Calculated properties

Within r2SCAN, YZrCu2Ga2 [P-6m2] is found to have a reflectance (λ = 450 nm) of 44 %, a reflectance (λ = 550 nm) of 44 %, a reflectance (λ = 633 nm) of 47 % and a reflectance (λ = 650 nm) of 47 %.
Sc4CoRu2Ga [R-3m] was studied in r2SCAN, where its bulk modulus B0 equals 120 GPa.
V2Te3 [C2/m] was studied in r2SCAN+D3(BJ), where its average volume per atom equals 23.8 Å³ per atom.
Within r2SCAN+SOC, Mg2PH [R-3m] is found to have a bandgap (r2SCAN, SOC included) of 2.28 eV.
Within PBEsol, the HfZrNb2Si2(100) surface [I4mm] (3.8 Å film) is found to have a work function Φ of 3.96 eV.
SrMg2Ga4 [Immm] was studied in r2SCAN, where its density of states at the Fermi energy equals 0.37 per eV per atom.
CuMnO3 [P-1] was studied in r2SCAN+U, where its enthalpy of formation equals -1.43 eV atom⁻¹.
Ca2Rh3IrGa4 [P-4m2] was studied in r2SCAN, where its imaginary part of the dielectric constant due to interband transitions at 3 eV equals 9.1 and its imaginary part of the dielectric constant due to interband transitions at 5 eV equals 4.5.
Within r2SCAN, Sr4Cu2O7 [P21/c] is found to have a wavenumber of the most intense infrared band of 501 cm-1, an infrared intensity IIR of the strongest IR-active phonon of 1904 km/mol, a combined IR intensity of all vibrational modes of 7116 km/mol and a highest longitudinal-optic (LO) polar mode frequency of 700 cm-1.
Within r2SCAN+rVV10, Y6GaTe3Se2 [C2/m] is found to have an average Bader volume of Y of 16.8 Å^3, an average Bader volume of Ga of 35.0 Å^3, an average Bader volume of Te of 40.0 Å^3 and an average Bader volume of Se of 32.5 Å^3.
Within r2SCAN+rVV10 with HSE06 band edges, hydrogen in an interstitial position in Mg3CdTe4 [P-43m] (in the growth that favours it most) is found to have a formation energy with the Fermi level at midgap of 2.03 eV.
Holes in the valence band of Tb2SnS5 [Pbam] was studied in r2SCAN+SOC (remark: The undoped crystal's own electrons and holes change the coefficient by 10 μV/K or more up to 10¹⁹ per cm³ at 600 K and up to 10²⁰ at 900 K, and the second set's often at heavier doping and lower temperature too. Those values, of which some even have their sign reversed, hang on the gap, and on giving electrons and holes the same relaxation time. r2SCAN usually makes a gap too narrow. In the DFT code and without spin-orbit coupling, HSE06 gives these bands a gap of 0.93 eV), where its Seebeck coefficient S at T = 600 K and doping concentration 1e+18 cm⁻³ equals -14 μV K⁻¹, its Seebeck coefficient S at T = 600 K and doping concentration 1e+19 cm⁻³ equals 448 μV K⁻¹, its Seebeck coefficient S at T = 600 K and doping concentration 1e+20 cm⁻³ equals 280 μV K⁻¹ and its Seebeck coefficient S at T = 600 K and doping concentration 1e+21 cm⁻³ equals 119 μV K⁻¹.
Within r2SCAN, LaRhCuGaSn [P4/nmm] is found to have a size of the Ga NMR quadrupolar coupling CQ of 28.3 MHz, a position of the highest-frequency peak in the gallium NQR spectrum of 14.1 MHz, an electric field gradient Vzz at Sn of 1.68 ×10²¹ V/m² and an EFG asymmetry parameter η at the Sn site of 0.00.
Within r2SCAN, La5Cu2Ga5 [C2/m] is found to have a density of states at the Fermi energy of 0.77 per eV per atom.
Within r2SCAN+rVV10, CH2HgN5 [P21/c] is found to have a mass-specific isochoric heat capacity at 298 K of 0.380 kJ/(kg K).
Within r2SCAN, La2Ni3Ge5 [Ibam] is found to have a PDOS(EF) of lanthanum 5d orbitals per eV per atom of La of 0.28, a PDOS(EF) of lanthanum 4f orbitals per eV per atom of La of 0.088, a PDOS(EF) of nickel 3d orbitals per eV per atom of Ni of 0.45, a PDOS(EF) of germanium 4s orbitals per eV per atom of Ge of 0.041 and a PDOS(EF) of germanium 4p orbitals per eV per atom of Ge of 0.21.
Within r2SCAN, Gd2WO6 [P2/c] is found to have a modulus of rigidity (G) of 73.2 GPa, a Young's modulus of 190 GPa, a Poisson's coefficient ν of 0.30, a calculated density of 8.51 g/cc, a modulus of hydrostatic compression of 156 GPa and a universal elastic anisotropy index of 0.17.
Within r2SCAN, LaY2Al [Immm] is found to have a spectral position of the reflectivity minimum of 390 nm and a reflectivity at the dip wavelength of 54 %.
Within HSE06+BSE, Cs2RbTlCl4 [I4/mmm] (-2% uniaxial strain along [001]) is found to have a ground-state direct-exciton binding energy of 1.224 eV, a first bright exciton energy EX of 3.745 eV and a refractive index at 589 nm including excitonic effects of 1.877.
Within r2SCAN+U+rVV10, C2H14CuF8N2O4V2 [P-1] is found to have an electric field gradient Vzz at C of 3.71 ×10²¹ V/m² and an EFG asymmetry parameter η at the C site of 0.37.
Experiment gives BeTe (zincblende, F-43m) a density of 5.09 g/cm³ (calculated (X-ray) density). BeTe [P-3m1] was studied in HSE06+D3, where its calculated density equals 4.848 g/cc, its mean nearest-neighbor separation equals 2.437 Å, its a-axis length equals 3.919 Å, its cell parameter along the c axis equals 7.038 Å and its avg. NN distance at the Te site (4 neighbors) equals 2.453 Å.
NaRuO2F2 [P21/c] was studied in r2SCAN, where its electron effective mass along c equals 0.37 m_e and its b-axis electron effective mass equals 11 m_e.
Cs3Ce2AcS6 [C2/m] was studied in r2SCAN+rVV10, where its net magnetization equals 0.00 Bohr magnetons per atom.
Lithium on the magnesium site in SrMgSi [Pnma] was studied in r2SCAN with HSE06 band edges, where its (0/-1) thermodynamic transition level above the valence band edge equals 0.01 eV and its (0/-1) thermodynamic transition level below the conduction band edge equals 0.35 eV.
Within r2SCAN, CaAu4Sn12 [Im-3] (remark: metallic, and in good metals electrons carry most of the heat) is found to have a K/G of 3.55, a longitudinal acoustic velocity of 3.35 km/s, a shear wave velocity of 1.52 km/s, an average sound speed v_avg of 1.71 km/s, a Debye characteristic temperature of 171 K and a minimum lattice thermal conductivity of 0.40 W/m-K.
PbNi6Mn2Te3O18 [P63/m] was studied in r2SCAN+U, where its Te–O nearest-neighbor distance equals 1.90 Å, its Ni–O nearest-neighbor distance equals 2.02 Å, its Mn–O nearest-neighbor distance equals 2.13 Å and its Pb–O nearest-neighbor distance equals 2.64 Å.
Within r2SCAN, TiPdPt14 [P4/mmm] is found to have a colour parameter L* of 89, a CIELAB red-green coordinate a* of 0.00, a b* coordinate in CIELAB colour space of 3 and a C*ab of 3.
Ni5(SeO3)4Cl2 [P-1] was studied in r2SCAN+U, where its net magnetization equals 0.09 Bohr magnetons per atom.
Sc2ZrRh4Zn [R-3m] was studied in r2SCAN, where its enthalpy of formation equals -0.93 eV atom⁻¹.
Within r2SCAN+DMFT at 600 K, NaYV2O6 [Pmn21] (double counting: following, bands: r2scan, kelvin: 600) is found to have a magnetic-ion share of the DMFT DOS at the gap edge where that share is smaller (0 if gapless or if a wide band sets the gap) of 0.00 %.
NaPbMnCl6 [C2] was studied in r2SCAN+U+rVV10 (remark: Some of its fitted couplings may be false, so none of these values can be relied on), where its average spin moment per Mn atom including induced moments equals 4 Bohr magnetons.
Within PBEsol, the Ti2Mo3Si3(100) surface [Ibam] (9.6 Å film) is found to have an electronic density of states near the Fermi level (within about 0.2 eV) of 0.935 states/eV per atom.